Computed values

r²SCAN run on Cu2ZnSiS4 (Pc) finished: cell volume V = 287.0 Å³, number of formula units Z = 2
OFR2 run on CaPdAu4 (F-43m) finished: cell volume = 453.6 Å³, number of formula units Z = 4, volume per atom = 18.90 Å³
r2SCAN+rVV10 run on ScRu3C (Pm-3m) finished: conventional cell volume (Z = 1) = 66.25 Å³, volume per atom = 13.25 Å³
r²SCAN run on Ni2P3S (Pm) finished: unit-cell volume = 84.54 Å³, number of formula units Z = 1
r²SCAN run on CuAg2Pd (I4/mmm) finished: unit cell volume (Z = 2) = 122.0 Å³
PBE+U run on Cs2RbNi2F7 (I4/mmm) finished: conventional cell volume = 409.2 Å³, number of atoms in the cell = 24
PET-OMAD-S (machine-learned potential) run on Si4Ge3C (P-43m) finished: unit cell volume (8 atoms) = 143.2 Å³
SevenNet-0 (machine-learned potential) run on Lu3CuAg2O6 (C2/m) finished: unit cell volume = 371.1 Å³, number of formula units Z = 2
PET-MAD-S 1.6 (machine-learned potential) run on Tl3AsSe3 (R3m) finished: unit cell volume (hexagonal axes) = 639.9 Å³, number of atoms in the cell = 21
DFT-LDA run on In3BN4 (P3m1) finished: unit-cell volume = 102.2 Å³, number of atoms in the cell = 8, volume per atom = 12.78 Å³
HSE run on anti-K2NiF4-type K4OBr2 finished: conventional cell volume = 448.3 Å³, number of formula units Z = 2
r²SCAN run on MgTi2O2 (R-3m) finished: volume of the conventional unit cell (hexagonal axes) = 164.8 Å³, number of atoms in the cell = 15
r²SCAN run on ZnBeS2 (Pna2_1) finished: volume of the unit cell (Z = 4) = 269.1 Å³
vdW-DF-C09 run on NbVMn2 (Fm-3m) finished: volume of the conventional unit cell = 204.6 Å³, number of formula units Z = 4
GGA-PBEsol run on AgCNS (Pnnm) finished: conventional cell volume = 313.2 Å³, number of formula units Z = 4
GGA-PBEsol run on TlYSe2 (I4/mcm) finished: unit cell volume = 442.3 Å³, number of atoms in the cell = 16, volume per atom = 27.64 Å³
r²SCAN run on Ca3Ti2O7 (I4/mmm) finished: unit cell volume (24 atoms) = 287.3 Å³, volume per atom = 11.97 Å³
r²SCAN run on Ba2CdSeO6 (Fm-3m) finished: unit cell volume = 548.4 Å³, number of atoms in the cell = 40
r2SCAN+rVV10 run on SrCu2SiS4 (I-42m) finished: unit cell volume (Z = 2) = 310.4 Å³
r²SCAN run on CaRu2Ga3 (P6/mmm) finished: unit cell volume (6 atoms) = 104.2 Å³
r²SCAN run on Ba2P6O17 (P2_1) finished: cell volume = 712.5 Å³, number of formula units Z = 2
r²SCAN run on TiV3 (P4/mmm) finished: cell volume = 56.48 Å³, number of formula units Z = 1
r2SCAN+rVV10 run on orthorhombic YF3 finished: cell volume = 189.3 Å³, number of atoms in the cell = 16
r²SCAN run on CuCmS2 (P2_1/c) finished: volume of the conventional unit cell = 309.4 Å³, number of atoms in the cell = 16
PW91 run on Ru3NiSi8 (Cmmm) finished: volume of the conventional unit cell = 360.5 Å³, number of atoms in the cell = 24, volume per atom = 15.02 Å³
HSE run on AgIr7 (P4/mmm) finished: volume of the unit cell = 115.2 Å³, number of formula units Z = 1
r²SCAN run on Rb2Sb2SSe3 (P1) finished: unit cell volume = 289.2 Å³, number of atoms in the cell = 8
MACE-MPA-0 (machine-learned potential) run on AuAlSe2 (C2/m) finished: unit-cell volume (Z = 2) = 188.2 Å³, volume per atom = 23.52 Å³
PET-OMAD-S (machine-learned potential) run on NaPdPSe4 (I4/mcm) finished: volume of the conventional unit cell (28 atoms) = 720.8 Å³
GGA-PBEsol run on Ti3W3Al2C4 (P-3m1) finished: conventional cell volume = 147.6 Å³, number of formula units Z = 1
GGA-PBEsol run on Ta2V2WCr (P4mm) finished: unit cell volume (Z = 1) = 87.97 Å³
GGA-PBE run on KFeO(SeO3) (P1) finished: unit-cell volume (Z = 1) = 112.0 Å³